Task: estimate the r2SCAN meta-GGA result for Mg14AlSn in Amm2.
Answer: N(E_F) 0.39 per eV per atom

Q: What does r2SCAN meta-GGA give for orthorhombic YZrIn2 in Pmmm, #47?
A: The N(E_F) is 0.53 per eV per atom.

Task: estimate the r²SCAN+rVV10 result for monoclinic RbAm2SbS8 in Cm, #8.
Answer: N(E_F) 0.31 per eV per atom

Task: estimate the r2SCAN meta-GGA result for Ca3GaO in Pm-3m.
Answer: N(E_F) 0.31 per eV per atom

Q: What does r2SCAN meta-GGA give for monoclinic Sc6Pd5Ge in P2/m, #10?
A: The N(E_F) is 0.56 per eV per atom.

Q: What does r2SCAN meta-GGA give for orthorhombic CaRhAl in Pbcm, #57?
A: The N(E_F) is 0.52 per eV per atom.

Q: What does r2SCAN meta-GGA give for YCu5Zn7 in Imm2?
A: The N(E_F) is 0.46 per eV per atom.

Q: What does r2SCAN meta-GGA give for monoclinic Y6SnAs3S2 in C2/m, #12?
A: The N(E_F) is 0.23 per eV per atom.

Q: What does r2SCAN meta-GGA give for tetragonal Ba5Ga3 in I4/mcm, #140?
A: The N(E_F) is 0.99 per eV per atom.

Q: What does r2SCAN meta-GGA give for orthorhombic CrFe5Pt6 in Cmmm, #65?
A: The N(E_F) is 0.63 per eV per atom.

Q: What does r²SCAN+rVV10 give for trigonal Cs3CeCu2Br9 in P-3m1, #164?
A: The N(E_F) is 0.67 per eV per atom.

Q: What does r²SCAN+rVV10 give for hexagonal Y6CuBi2 in P-62m, #189?
A: The N(E_F) is 0.61 per eV per atom.

Task: estimate the r2SCAN meta-GGA result for orthorhombic Sc2Pt2Si3 in Cmcm, #63.
Answer: N(E_F) 0.37 per eV per atom

Task: estimate the r2SCAN meta-GGA result for orthorhombic Ca3Au2Al3 in Pnma, #62.
Answer: N(E_F) 0.58 per eV per atom

Task: estimate the r2SCAN meta-GGA result for tetragonal MgV2Pt9 in P4/mmm, #123.
Answer: N(E_F) 0.71 per eV per atom

Task: estimate the r2SCAN meta-GGA result for hexagonal CaPdZn in P-62m, #189.
Answer: N(E_F) 0.34 per eV per atom

Q: What does r2SCAN meta-GGA give for monoclinic Y6ScZn2 in C2/m, #12?
A: The N(E_F) is 0.84 per eV per atom.

Q: What does r2SCAN meta-GGA give for tetragonal TaPd6Cu in P4/mmm, #123?
A: The N(E_F) is 0.67 per eV per atom.

Task: estimate the r2SCAN meta-GGA result for CaSc3Zr2N6 in C2/m.
Answer: N(E_F) 0.14 per eV per atom

Q: What does r2SCAN meta-GGA give for SrNiZn in P-6m2?
A: The N(E_F) is 0.48 per eV per atom.

Q: What does r2SCAN meta-GGA give for tetragonal YScZn6 in P4/mmm, #123?
A: The N(E_F) is 0.30 per eV per atom.

Task: estimate the r2SCAN meta-GGA result for hexagonal Gd7Pt3 in P6_3mc, #186.
Answer: N(E_F) 0.61 per eV per atom

Q: What does r2SCAN meta-GGA give for tetragonal CaZr4Rh5 in P4/mmm, #123?
A: The N(E_F) is 0.66 per eV per atom.

Q: What does r²SCAN+rVV10 give for monoclinic YPuBr5 in P2_1/m, #11?
A: The N(E_F) is 0.13 per eV per atom.